Simulation summary

Within r²SCAN, TiMo7 (Im-3m) is found to have a density ρ of 9.574 g/cc, an average nearest-neighbor distance ⟨d_NN⟩ of 2.726 Å, a cell length a of 6.296 Å and an average nearest-neighbor distance at the 8-coordinate Ti site of 2.726 Å.

NaLaNiWO6 (P21/m) was studied in r2SCAN+U, where its density ρ equals 6.97 g/cc.

Within r²SCAN, the Ta2Co/GaSb(001) contact is found to have an interfacial energy σ of 0.47 J/m2.

Sr3La(CN2)2F5 (Cm) was studied in r²SCAN, where its vibrational free energy F_vib at T = 50 K equals 71 meV atom⁻¹, its vibrational free energy F_vib at T = 100 K equals 68 meV atom⁻¹, its vibrational free energy F_vib at T = 200 K equals 56 meV atom⁻¹, its vibrational free energy F_vib at T = 298 K equals 35 meV atom⁻¹, its vibrational free energy F_vib at T = 600 K equals -65 meV atom⁻¹ and its vibrational free energy F_vib at T = 1000 K equals -253 meV atom⁻¹.

Within r²SCAN, the (111) surface of wolframite-type InVO4 (P2/c) is found to have a γ_surf of 0.84 J/m2.

Within r²SCAN, Li4PoO5 (P-1) is found to have an energy above the convex hull of 0.0 meV atom⁻¹, a cohesive energy E_c of 3.93 eV/atom, a density ρ of 5.38 g/cc and a ΔE_f with SOC of -1.595 eV/atom.

Within r²SCAN, In on Si's site next to interstitial Fe in diamond cubic Si (Fd-3m) is found to have a pairing energy ((In_Si-Fe_i) (q = 0) from In_Si (q = -1) + Fe_i (q = +1), positive = bound) of 0.67 eV.

Within r2SCAN+rVV10, C12H10Na2O6P2 (C2/c) is found to have an electron effective mass along the c axis of 3.6 m₀ and an electron effective mass along b of 8.8 m₀.

Within r2SCAN+rVV10, In7SnBi2 (P-1) is found to have a PDOS(E_F) of indium 5s orbitals per eV per atom of In of 0.086, a PDOS(E_F) of indium 5p orbitals per eV per atom of In of 0.34, a PDOS(E_F) of tin 5s orbitals per eV per atom of Sn of 0.083, a PDOS(E_F) of tin 5p orbitals per eV per atom of Sn of 0.35, a PDOS(E_F) of bismuth 6s orbitals per eV per atom of Bi of 0.040 and a PDOS(E_F) of bismuth 6p orbitals per eV per atom of Bi of 0.46.

InRhSbO6 (P-31c) was studied in r²SCAN, where its PDOS(E_F) of indium 5s orbitals per eV per atom of In equals 0.012, its PDOS(E_F) of indium 5p orbitals per eV per atom of In equals 0.012, its PDOS(E_F) of rhodium 4d orbitals per eV per atom of Rh equals 1.51, its PDOS(E_F) of antimony 5s orbitals per eV per atom of Sb equals 0.016, its PDOS(E_F) of antimony 5p orbitals per eV per atom of Sb equals 0.021 and its PDOS(E_F) of oxygen 2p orbitals per eV per atom of O equals 0.21.

ScCoPtIn (F-43m) was studied in r²SCAN, where its 450 nm reflectance equals 42 %, its 550 nm reflectance equals 47 %, its 633 nm reflectance equals 47 % and its 650 nm reflectance equals 49 %.

Y6C2AsSe3 (C2/m) was studied in r²SCAN, where its DOS at E_F equals 0.18 per eV per atom.